[r²SCAN] InTiSbO6 (P-31c, no. 163): average electron effective mass = 0.78 m0
[r²SCAN] Ca2MnO3 (Immm, no. 71), uniaxial [010] strain of +3.6%, laterally clamped (remark: doubtful): average electron effective mass = 1.03 m0
[GGA-PBEsol] NaCd2InBr6 (R3, no. 146): average electron effective mass = 0.68 m0
[r²SCAN+rVV10] LiHF (Fmmm, no. 69): average electron effective mass = 0.91 m0
[r²SCAN] α-NiMoO4, biaxially strained by +0.8% in the (100) plane (remark: doubtful): average electron effective mass = 1.96 m0
[MGGAC] AgBi3O6 (P2/m) (remark: doubtful): average electron effective mass = 2.20 m0
[r²SCAN] Mg2CdZnS4 (P3m1, no. 156): average electron effective mass = 0.24 m0
[r²SCAN] RaGaH5 (P21, no. 4): average electron effective mass = 0.68 m0